DFT results

DFT (PBEsol) predicts that rock-salt NaBr has a density of 3.276 g/cm³, a mean distance to the nearest neighbour of 2.965 Å, a lattice constant a of 5.931 Å and a mean distance from the Br site to its 6 nearest neighbours of 2.965 Å. In experiments on NaBr (Fm-3m), the density is 3.2 g/cm³ (NaCl structure) and a = 5.973 Å (299 K, X-ray diffraction).